First-principles data

* RuNb2Ta3 (C2/m): r²SCAN average vacancy-set energy 2.96 eV
* Sn3IrGe (C2/m): r²SCAN electric field gradient (EFG) V_zz at germanium nuclei 15.5 ×10²¹ V/m², EFG asymmetry (Ge) 0.79, magnitude of the Ge quadrupole coupling constant 73.5 MHz, highest ν_NQR(Ge) 11.6 MHz
* A15 Cr3Si(110) grown on orthorhombic Rb2PtS2(011): r2SCAN+rVV10 (remark: this method failed a lab check: work of separation) W_sep 1.48 J/m2
* Au3NiBa6 (P21/c): r²SCAN average Bader charge of Ba 1.03 e, average Bader charge of Ni -1.52 e, average Bader charge of Au -1.55 e
* GaLa2Ge2 (C2/m): r2SCAN+rVV10 crystallographic density D_x 6.56 g/cc, signed distance to the hull of all other phases (positive above) 19 meV/atom, cohesive energy 4.81 eV atom⁻¹, electronic density of states at the Fermi level N(E_F) 0.26 per eV per atom
* CrInSr3O6 (R-3c): r2SCAN+U Sr root mean square displacement (1D RMSD) at 298 K 0.073 Å, In root mean square displacement (1D RMSD) at 298 K 0.065 Å, Cr root mean square displacement (1D RMSD) at 298 K 0.059 Å, O root mean square displacement (1D RMSD) at 298 K 0.080 Å
* Y2CaO4 (Pnma), for T = 300 K: r²SCAN force from third-order IFCs as % of that from second-order IFCs at classical thermal displacements 14, percent of heat-carrying phonon scattering due to four-phonon processes 13, percent of lattice heat conduction due to interband phonon tunneling 21
* InCu2BaSe3S (Cm): r²SCAN mean atomic volume 24.6 A^3/atom
* Cs3GeTe3 (C2/c): r2SCAN+rVV10 rigidity modulus 8 GPa, elastic modulus (E) 21 GPa
* Pd2Se (Pnma): r2SCAN, intrinsic part, bands filled at 300 K collinear spin Hall conductivity from r2SCAN with spins parallel to the spin current 136 ħ/e S/cm, intrinsic spin Hall conductivity calculated with r²SCAN 570 ħ/e S/cm
* AlCa3P3 (P-1): r2SCAN+rVV10 electron effective mass m_n* (density of states) 2.0 m_0, electron effective density of states (Nc) at 300 K 7.3e+19 cm^-3, energy difference between the first and second conduction bands 0.17 eV, hole effective mass 0.83 m_0, density-of-states mass m_d* for holes 1.4 m_0, VB effective density of states at 300 K 4.3e+19 cm^-3
* GaIn2AsP2 (Cm): PET-OMat-S (machine-learned potential) formation energy -0.01 eV atom⁻¹
* Rh5Ir (P4/mmm): r²SCAN intraband plasma frequency 9.12 eV, √⟨v_F²⟩ 6.17 ×10⁵ m/s, bulk resistivity × electron mean free path 3.84 ×10⁻¹⁶ Ω m², ω_p,min 8.65 eV, plasma frequency along the direction where it is highest 9.34 eV, ρλ product along the best axis 3.64 ×10⁻¹⁶ Ω m²
* huntite-type thulium aluminum borate, hole carriers: HSE06 (remark: The holes are so heavy that they may hop rather than move in bands, which the calculation assumes) thermoelectric power at 900 K and a carrier density of 1e+18 cm⁻³ 974 uV/K, thermoelectric power at 900 K and a carrier density of 1e+19 cm⁻³ 776 uV/K, thermoelectric power at 900 K and a carrier density of 1e+20 cm⁻³ 578 uV/K, thermoelectric power at 900 K and a carrier density of 1e+21 cm⁻³ 379 uV/K
* GeSiS4 (I-4), S on Si's site: DD-RSH-CAM (2+/1+) level relative to the valence band maximum 1.07 eV, (2+/1+) level's depth below the conduction band minimum 3.27 eV, (1+/0) level relative to the valence band maximum 1.81 eV, donor ionization energy (1+/0) 2.53 eV, acceptor ionization energy (0/1-) 2.75 eV, (0/1-) level's depth below the conduction band minimum 1.59 eV
* Nb6Mg3O11 (P-3m1): HSE06 + spin-orbit coupling a-axis Seebeck coefficient α_a (undoped, T = 600 K) -86 uV/K, a-axis Seebeck coefficient α_a (undoped, T = 900 K) -32 uV/K, Seebeck coefficient along c at zero doping and T = 600 K -779 uV/K, Seebeck coefficient along c at zero doping and T = 900 K -578 uV/K